We ran DFT-PBE on TiCoPt$_3$Si$_{10}$ (R3m, rhombohedral) and found that its unit cell volume (hexagonal axes, Z = 3) is 709.7 Å³. When Si5Sn (I-4m2) is calculated with DFT-r2SCAN, the unit cell volume (12 atoms) is 267.0 Å³ and the volume per atom is 22.25 Å³. We ran DFT-r2SCAN on LiBa3Ru2O9 (Cmcm) and found that its unit cell volume is 820.8 Å³ and its number of formula units Z is 4. We ran BLYP on AgPt (P$\bar{6}$m2, hexagonal) and found that its unit cell volume is 35.41 Å³ and its number of atoms in the cell is 2. We ran MACE-MPA-0+D3(BJ) (machine-learned potential) on BaSrZr$_2$O$_6$ (P4/mmm, tetragonal) and found that its unit cell volume is 148.5 Å³ and its number of formula units Z is 1. We ran DFT-PBEsol on CrAgTe$_4$ (P2/m, monoclinic) and found that its unit cell volume is 156.7 Å³ and its number of atoms in the cell is 6. When InAl$_3$N$_4$ (Cm, monoclinic) is calculated with DFT-r2SCAN, the unit cell volume is 185.6 Å³ and the number of formula units Z is 2. When NaCrSe$_2$ (R$\bar{3}$m, rhombohedral) is calculated with DFT (LDA), the unit cell volume (hexagonal axes, 12 atoms) is 235.2 Å³. We ran r2SCAN+D3(BJ) on C22H24S2 (P-1) and found that its unit cell volume (Z = 1) is 436.6 Å³ and its volume per atom is 9.095 Å³. We ran DFT-r2SCAN on FeCo$_3$Pt$_4$ (Pmma, orthorhombic) and found that its unit cell volume is 216.0 Å³, its number of formula units Z is 2 and its volume per atom is 13.50 Å³. We ran rev-vdW-DF2 on MoWReS$_6$ (Cm, monoclinic) and found that its unit cell volume is 317.8 Å³ and its number of formula units Z is 2. We ran PET-OMat-S (machine-learned potential) on CuPd$_6$Sb$_2$ (P$\bar{6}$2m, hexagonal) and found that its unit cell volume is 149.4 Å³ and its number of formula units Z is 1. When NbRh (P4/mmm, tetragonal) is calculated with DFT-PBEsol, the unit cell volume is 30.66 Å³ and the number of atoms in the cell is 2. We ran DFT-r2SCAN on YCo$_4$Si$_6$ (I$\bar{4}$2m, tetragonal) and found that its unit cell volume (Z = 2) is 299.2 Å³. We ran DFT-r2SCAN on Ba$_5$Si$_8$O$_{21}$ (C2/c, monoclinic) and found that its unit cell volume is 2134 Å³ and its number of atoms in the cell is 136. When SnSiC$_4$P$_8$ (P$\bar{4}$3m, cubic) is calculated with DFT-PBEsol, the unit cell volume is 834.1 Å³ and the number of formula units Z is 1. We ran r2SCANh on Cs$_9$In$_5$Si$_7$O$_{26}$ (P1, triclinic) and found that its unit cell volume (47 atoms) is 815.5 Å³. We ran RPBE+D3 on NaS2 (I-42d) and found that its unit cell volume is 1104 Å³, its number of atoms in the cell is 48 and its volume per atom is 23.01 Å³. We ran MACE-MPA-0+D3(BJ) (machine-learned potential) on Zn$_3$CdO$_4$ (P$\bar{4}$3m, cubic) and found that its unit cell volume is 105.1 Å³ and its number of formula units Z is 1. When Ba$_4$Ni$_3$Cr(P$_2$O$_7$)$_4$ (P1, triclinic) is calculated with r2SCAN+U, the unit cell volume is 598.8 Å³ and the number of formula units Z is 1. We ran DFT-PBEsol on HfTi$_2$MoSi$_8$ (Pm, monoclinic) and found that its unit cell volume is 173.3 Å³ and its number of formula units Z is 1. We ran PET-OMat-S (machine-learned potential) on Ru$_3$Rh (P$\bar{6}$m2, hexagonal) and found that its unit cell volume (4 atoms) is 55.34 Å³ and its volume per atom is 13.84 Å³. We ran DFT-PBE on InBSb2 (R3m) and found that its unit cell volume (hexagonal axes) is 321.0 Å³ and its number of atoms in the cell is 12. When Cu4Fe2O5 (Pc) is calculated with r2SCANh, the unit cell volume (Z = 2) is 304.9 Å³ and the volume per atom is 13.86 Å³. We ran DFT-HSE06 on BaSr$_3$Li$_4$Sb$_4$ (C2/m, monoclinic) and found that its unit cell volume is 694.9 Å³ and its number of formula units Z is 2. When SrIrRu (Imma, orthorhombic) is calculated with DFT-PBEsol, the unit cell volume (Z = 4) is 222.1 Å³ and the volume per atom is 18.51 Å³. When C$_7$H$_{11}$MnN$_2$O$_4$P (P2$_1$, monoclinic) is calculated with r2SCAN+rVV10, the unit cell volume is 477.4 Å³, the number of formula units Z is 2 and the volume per atom is 9.180 Å³. When elemental chlorine (Cmce, orthorhombic) is calculated with PBEsol+D3(BJ), the unit cell volume (8 atoms) is 191.1 Å³. When Zr$_3$Fe (Immm, orthorhombic) is calculated with DFT-r2SCAN, the unit cell volume (Z = 2) is 159.7 Å³ and the volume per atom is 19.96 Å³. We ran DFT-r2SCAN on Cs$_2$Li$_4$BiSb (Pmm2, orthorhombic) and found that its unit cell volume is 263.2 Å³ and its number of atoms in the cell is 8. We ran DFT-PBEsol on CsCl-type caesium bromide and found that its unit cell volume is 76.59 Å³ and its number of formula units Z is 1. We ran DFT-r2SCAN on V$_2$Ni$_3$Si (P6$_3$/mmc, hexagonal) and found that its unit cell volume (Z = 2) is 140.0 Å³.